- magnesium sulfite (space group P2₁/c): DFT (r2SCAN) electron density-of-states effective mass 2.4 m_0, effective density of states at the conduction band edge at 300 K 9.1e+19 per cm³, gap to the next-higher conduction band 0.00 eV, m_h* 5.5 m_0, m*_DOS,h 10 m_0, effective valence band density of states (300 K) 8e+20 per cm³
- RbY(SeO4)2 (space group P-3m1): DFT (r2SCAN) electron density-of-states effective mass 0.60 m_0, effective density of states at the conduction band edge at 300 K 1.2e+19 per cm³, gap to the next-higher conduction band 1.13 eV, m_h* 16 m_0, m*_DOS,h 21 m_0, effective valence band density of states (300 K) 2.5e+21 per cm³
- Rb₂LiYCl₆ (space group Fm3̄m): r²SCAN+rVV10 electron density-of-states effective mass 3.9 m_0, effective density of states at the conduction band edge at 300 K 2e+20 per cm³, gap to the next-higher conduction band 0.00 eV, m_h* 2.0 m_0, m*_DOS,h 7.8 m_0, effective valence band density of states (300 K) 5.5e+20 per cm³
- BaSm₂S₄ (space group Pnma): r²SCAN+rVV10 electron density-of-states effective mass 0.59 m_0, effective density of states at the conduction band edge at 300 K 1.1e+19 per cm³, gap to the next-higher conduction band 0.25 eV, m_h* 1.1 m_0, m*_DOS,h 1.4 m_0, effective valence band density of states (300 K) 4.1e+19 per cm³
- Fr₂PuI₆ (space group Fm3̄m): r²SCAN+rVV10 electron density-of-states effective mass 5.8 m_0, effective density of states at the conduction band edge at 300 K 3.5e+20 per cm³, energy separation to the next conduction band of the same spin 0.00 eV, m_h* 11 m_0, m*_DOS,h 9.1 m_0, effective valence band density of states (300 K) 6.9e+20 per cm³
- TlCuHfSe3 (space group Cmcm): DFT (r2SCAN) electron density-of-states effective mass 1.2 m_0, effective density of states at the conduction band edge at 300 K 3.3e+19 per cm³, gap to the next-higher conduction band 0.00 eV, m_h* 0.54 m_0, m*_DOS,h 1.3 m_0, effective valence band density of states (300 K) 3.7e+19 per cm³
- AgMgPO₄ (space group I4̄): DFT (r2SCAN) electron density-of-states effective mass 0.51 m_0, effective density of states at the conduction band edge at 300 K 9.1e+18 per cm³, gap to the next-higher conduction band 4.89 eV, m_h* 8.2 m_0, m*_DOS,h 13 m_0, effective valence band density of states (300 K) 1.2e+21 per cm³
- FrCeAuS₃ (space group Cmcm): r²SCAN+rVV10 electron density-of-states effective mass 34 m_0, effective density of states at the conduction band edge at 300 K 5e+21 per cm³, gap to the next-higher conduction band 0.00 eV, m_h* 1.7 m_0, m*_DOS,h 3.7 m_0, effective valence band density of states (300 K) 1.8e+20 per cm³